HSE06 + spin-orbit coupling run on PbZrO3 [Pbam, no. 55], holes in the valence band finished: thermopower at 300 K for a doping level of 1e+18 cm⁻³ = 540 uV/K, thermopower at 300 K for a doping level of 1e+19 cm⁻³ = 346 uV/K, thermopower at 300 K for a doping level of 1e+20 cm⁻³ = 170 uV/K, thermopower at 300 K for a doping level of 1e+21 cm⁻³ = 43 uV/K
r2SCAN+rVV10 run on CeAm2Po3 [Immm] finished: calculated Eg = 0.00 eV